| Compound | Space group | Method | Phonon-limited resistivity at 300 K along the best direction in r2SCAN, with any correction for spin-orbit coupling [μΩ cm] |
|---|---|---|---|
| Zr6Ti12O | R-3m | r²SCAN | 102.51 |